{"formula": "LaIrNi", "sg": "P-6m2", "xc": "r2SCAN", "ρλ figure of merit for c-axis transport [10⁻¹⁶ Ω m²]": 51.67}
{"formula": "MgAl5", "sg": "P-6m2", "xc": "r2SCAN", "ρλ figure of merit for c-axis transport [10⁻¹⁶ Ω m²]": 8.344}
{"formula": "rock-salt TiC", "sg": "Fm-3m", "case": "-0.75% uniaxial strain along [001]", "xc": "r²SCAN+rVV10", "ρλ figure of merit for c-axis transport [10⁻¹⁶ Ω m²]": 23.48, "strain energy per atom [meV/atom]": 0.870, "tension-positive uniaxial stress [GPa]": -3.805}